Computed values

Mg2ZrTiO6 [C2/m] | SevenNet-l3i5 (machine-learned potential) | lowest optical phonon at the zone centre (negative if imaginary) -167.7 cm⁻¹
Ag2Br3Cl [Pm] | rVV10 | lowest optical phonon at the zone centre (negative if imaginary) 30.52 cm⁻¹
Ag2Au [I4/mmm], +1% biaxial strain in the (001) plane | EAM (force field) | lowest optical phonon at the zone centre (negative if imaginary) 85.71 cm⁻¹
chalcopyrite copper aluminum selenide [I4̄2d], +2.25% uniaxial strain along [110] | LDA | lowest optical phonon at the zone centre (negative if imaginary) 63.69 cm⁻¹
cubic BaCaAuP [F4̄3m] | WC | lowest optical phonon at the zone centre (negative if imaginary) 74.66 cm⁻¹
rhombohedral CaIn₂SnO₆ [R3] | MACE-MPA-0 (machine-learned potential) | lowest optical phonon at the zone centre (negative if imaginary) 124.4 cm⁻¹
NbNiCo4 [F-43m] | r2SCAN | lowest optical phonon at the zone centre (negative if imaginary) 98.13 cm⁻¹
tetragonal TaNb₃CN₃ [P4mm] | PBEsol | lowest optical phonon at the zone centre (negative if imaginary) 93.49 cm⁻¹
trigonal KNaCu₂Se₂ [P3̄m1], -2% biaxial strain in the (0001) plane | PBEsol | lowest optical phonon at the zone centre (negative if imaginary) 49.73 cm⁻¹
monoclinic GaAlBiSb [Cc], +4.5% shear strain between [001] and [010] | PBEsol | lowest optical phonon at the zone centre (negative if imaginary) 40.62 cm⁻¹
scheelite-type BaMoO4 [I41/a] | PBEsol | lowest optical phonon at the zone centre (negative if imaginary) 74.82 cm⁻¹ | mean electronic relative permittivity 3.667 | long-wavelength refractive index (mean over directions) 1.915 | birefringence (extraordinary less ordinary index) -0.005
tetragonal SrZn₂Al₂ [I4/mmm] | SevenNet-0 (machine-learned potential) | lowest optical phonon at the zone centre (negative if imaginary) 86.27 cm⁻¹